r²SCAN run on tetragonal Ba₂HfZrO₆ (P4/mmm) finished: density = 7.22 g/cm³, energy above competing phases = 0 meV/atom, cohesive energy = 6.94 eV/atom